DFT results

Measurements on Zn2Te3O8 (C2/c) find a static permittivity of 16.2 (monoclinic, ceramic, microwave). At the PBE+D3 level, zincospiroffite (Zn2Te3O8) shows a static k value of 18.7. At the r2SCAN meta-GGA level, SrMgF4 [Cmc21] shows a static k value of 10.2.